Calculated properties

AlSb by r²SCAN+rVV10 => total magnetic moment 0.00 μB per formula unit
Hf3Fe8Zn in R3m by r2SCAN => net moment per formula unit 15.42 μB
V2ZnAl2C in P6_3/mmc by r²SCAN+rVV10 => total spin moment 0.00 μB per formula unit
NaCl3 in R-3m by r2SCAN => net magnetic moment 0.00 μB/formula unit
Ni3Si7P10 in Pmm2 by r2SCAN => net moment per formula unit 0.00 μB
Mn2FeNi in P4/mmm by LAK => total magnetic moment 10.60 μB per formula unit
Li3TlHg2Te4 in R3m by r2SCAN => magnetic moment per formula unit 0.00 μB
YCu2Be3 in P6/mmm by r2SCAN => net moment 0.00 μB per formula unit
VSSe in Cm by LDA (remark: another spin order may be lower) => magnetic moment 0.53 μB per formula unit
Li6VMn2F18 in P321 by PBE+U (remark: another spin order may be lower) => net moment per formula unit 6.99 μB
Co2Si in P-62m by PBEsol => net magnetic moment per formula unit 1.15 μB
VPtSe4 in C2/m by r²SCAN+rVV10 (remark: another spin order may be lower) => magnetic moment 1.26 μB/formula unit
Fe2BeSi2 in P4/mmm by r²SCAN+rVV10 => net magnetic moment per formula unit 0.00 μB
VWCl6 in P-31m by r²SCAN+U+rVV10 => magnetic moment 0.00 μB/formula unit
Y2GeTe7 in Pm by r²SCAN+D4 => net magnetic moment 0.00 μB per formula unit
Ba4CaPdSi8B4O28 in Fmm2 by r2SCAN => magnetic moment 0.00 μB/formula unit